Calculated properties

orthorhombic Ba2InSbSe5 (Cmc21) by revPBE+D3 => formation energy -1.2 eV/atom